DFT results

Compound & Space group & Case & Theory & Result \\
\hline
LaPdPb & P63mc & - & WC & density of states within about 0.2 eV of the Fermi level 0.592 states/eV per atom \\
Cd-Mn-Rh compound CdMn$_2$Rh$_3$ & P4/mmm, no. 123 & - & r²SCAN & density of states within about 0.2 eV of the Fermi level 0.874 states/eV per atom; spin polarisation near the Fermi level 57.76 %; largest spin moment on one atom 3.704 μB \\
Cr4Mo3 & C2/m & on the lattice of Ti4Mo3 & r2SCAN-L & density of states within about 0.2 eV of the Fermi level 0.900 states/eV per atom \\
barium silver gold arsenide Ba$_2$AgAuAs$_2$ & P$\bar{6}$m2, no. 187 & - & vdW-DF-C09 & density of states within about 0.2 eV of the Fermi level 0.023 states/eV per atom \\
CdI2-type zirconium ditelluride & - & under uniaxial strain of +1% in the [11$\bar{2}$0] direction & BEEF-vdW & density of states within about 0.2 eV of the Fermi level 0.292 states/eV per atom; mean Fermi velocity 4.044 10⁵ m/s; energy relative to the unstrained cell 0.474 meV/atom; uniaxial stress, positive in tension 0.549 GPa \\
Mo-Ru-Co compound Mo$_6$RuCo & Pm$\bar{3}$, no. 200 & - & r²SCAN & density of states within about 0.2 eV of the Fermi level 1.008 states/eV per atom; spin polarisation near the Fermi level -0.91 %; largest spin moment on one atom 1.812 μB \\
Ba-Au compound Ba$_4$Au & Pm$\bar{3}$m, no. 221 & - & vdW-DF-C09 & density of states within about 0.2 eV of the Fermi level 0.665 states/eV per atom \\
Co-Al compound CoAl$_3$ & P6$_3$/mmc, no. 194 & +2.25% [0001] uniaxial strain, lateral dimensions fixed & GGA-PBEsol & density of states within about 0.2 eV of the Fermi level 0.221 states/eV per atom; energy relative to the unstrained cell 6.104 meV/atom; uniaxial stress, positive in tension 6.095 GPa \\
Au2InPd2Sb & P-4m2 & - & r²SCAN & density of states within about 0.2 eV of the Fermi level 0.504 states/eV per atom; Drude plasma energy (mean over directions) 4.123 eV; Drude plasma energy (in the basal plane) 4.348 eV; Drude plasma energy (along c) 3.630 eV; resistivity times mean free path, ρλ (mean over directions) 15.82 10⁻¹⁶ Ω m²; resistivity times mean free path, ρλ (in the basal plane) 15.59 10⁻¹⁶ Ω m² \\
Ni-Pt-Al compound NiPtAl$_2$ & P4/mmm, no. 123 & under +4.5% shear between [100] and [001] & vdW-DF2 & density of states within about 0.2 eV of the Fermi level 0.429 states/eV per atom; mean Fermi velocity 6.662 10⁵ m/s; energy relative to the unstrained cell 6.228 meV/atom; shear stress 3.122 GPa \\
Mg-Pd-Sn compound Mg$_2$Pd$_4$Sn$_3$ & - & film with its surfaces parallel to the (001) planes, ~9 Å slab cut parallel to {0001} of the hexagonal parent structure, with Pb occupying the outermost Sn sites & optB88-vdW & density of states within about 0.2 eV of the Fermi level 0.398 states/eV per atom \\
Sc$_2$SbS & R3m, no. 160 & - & rSCAN & density of states within about 0.2 eV of the Fermi level 0.642 states/eV per atom; mean Fermi velocity 2.895 10⁵ m/s \\